Calculations on hexagonal LiLaGe (P-62m) with r2SCAN yield a reflectance (λ = 450 nm) of 53 %, a reflectance (λ = 550 nm) of 52 %, a reflectance (λ = 633 nm) of 53 % and a reflectance (λ = 650 nm) of 52 %.